First-principles data

KPuO<sub>2</sub>(CO<sub>3</sub>) in P6<sub>3</sub>/mmc; r²SCAN+U; average net Bader charge per K atom: 0.89 e; average net Bader charge per Pu atom: 2.51 e; average net Bader charge per C atom: 2.36 e; average net Bader charge per O atom: -1.15 e
ordered Hf<sub>0.5</sub>Zr<sub>0.5</sub>TaSe<sub>4</sub>, v<sub>Se</sub> (q = 0) center (next to 1 Ta and 2 Zr) in a sheet, supercell size: 36 atoms; r²SCAN; out-of-plane distance between the outermost atoms: 3.545 Å; average nearest-neighbor outward relaxation at the defect site: 0.414 Å; maximum host-atom displacement: 0.582 Å
Y<sub>4</sub>RuIr<sub>2</sub> in R-3m; r²SCAN; n(Y 4d) per atom summed over filled states: 2.0; centre of gravity of the occupied Y 4d states with respect to the Fermi energy: -2.08 eV; n(Ru 4d) per atom summed over filled states: 7.6; centre of gravity of the occupied Ru 4d states with respect to the Fermi energy: -1.40 eV; n(Ir 5d) per atom summed over filled states: 8.1; centre of gravity of the occupied Ir 5d states with respect to the Fermi energy: -2.39 eV
Y<sub>2</sub>AuC in P6<sub>3</sub>/mmc; r²SCAN; absorption cross section per unit volume of a small sphere in water from 400 to 700 nm: 13 μm²/μm³; absorption cross section per unit volume of a small sphere in water from 700 to 1350 nm: 6.9 μm²/μm³
β-gallium sesquioxide in C2/m, (N<sub>O</sub> + Zr<sub>Ga</sub>) complex; r²SCAN; ε(2+/+) − E<sub>v</sub>: 0.34 eV; ε(+/0) − E<sub>v</sub>: 0.96 eV
red copper oxide (Cu<sub>2</sub>O) in I4<sub>1</sub>/amd, (1 0 1) facet, outermost layer Cu, subsurface Cu and O, from the bulk band edges; HSE; VBM depth below vacuum: 5.69 eV; vs measured: Cu2O (Pn-3m): surface ionisation energy 5.15 eV (photoemission threshold)
Tl<sub>2</sub>HfSe<sub>3</sub>(1 0 0) surface in P2<sub>1</sub>/m; r²SCAN+rVV10; surface formation energy: 0.28 J/m²
TiV<sub>4</sub>Mo<sub>3</sub> in P4/mmm; r²SCAN; average Bader volume per Ti atom: 11.0 Å^3; average Bader volume per V atom: 11.9 Å^3; average Bader volume per Mo atom: 19.2 Å^3